Calculated properties

[LAK] NbWRuC3 [Amm2]: cell volume (12 atoms) = 129.0 Å³, volume per atom = 10.75 Å³
[SevenNet-0 (machine-learned potential)] V4HfSiN2 [P-6m2, No. 187]: cell volume (8 atoms) = 99.63 Å³